First-principles data

Crystal	Space group	Theory	Remark	Result
MnFe4	I4/mmm	MEAM (force field)	doubtful: it relaxed to a cell whose proportions differ from the given one's by over 8%	unit cell volume 119.0 Å³; number of formula units Z 2
CuMg(SeO4)2	P2_1/c	r2SCAN+U	-	unit cell volume (Z = 2) 301.4 Å³
Sb3As	R3m	LDA	-	conventional cell volume (hexagonal axes, 12 atoms) 323.5 Å³
TaNbCo6	P-6m2	PBEsol	-	unit cell volume 92.37 Å³; number of formula units Z 1
CuSbSn	R-3m	PBEsol	-	unit cell volume (hexagonal axes) 403.4 Å³; number of formula units Z 6; volume per atom 22.41 Å³
C12H12CuN2O8	P-1	r2SCAN+rVV10	-	unit cell volume 318.1 Å³; number of atoms in the cell 35; volume per atom 9.090 Å³
MgPb3S4	C2/m	HSE06	-	unit cell volume 391.6 Å³; number of atoms in the cell 16
YAlO3	Pnma	HSE06	-	volume of the conventional unit cell 202.5 Å³; number of atoms in the cell 20
TiNbGe2	Amm2	PBE	-	unit cell volume (Z = 2) 134.2 Å³; volume per atom 16.78 Å³
La2Pt4Sn3Ge	P-4m2	r²SCAN	-	volume of the unit cell (10 atoms) 220.3 Å³; volume per atom 22.03 Å³
Rb2AgBiBr6	Fm-3m	PET-OMat-S (machine-learned potential)	-	conventional cell volume 1486 Å³; number of formula units Z 4; volume per atom 37.15 Å³
Ni2AuSn	Fm-3m	PBE	-	unit cell volume 238.7 Å³; number of formula units Z 4; volume per atom 14.92 Å³
BiSb3Se6	P21/m	r2SCAN+rVV10	-	volume of the conventional unit cell (Z = 2) 558.8 Å³
LiSrFeF6	P-31c	r2SCAN+U	-	cell volume V 242.8 Å³; number of formula units Z 2
Sr3Hg2	P4/mbm	PBE	-	conventional cell volume 373.0 Å³; number of formula units Z 2
Co2SiP5	C2/m	r²SCAN	-	unit cell volume (32 atoms) 462.7 Å³; volume per atom 14.46 Å³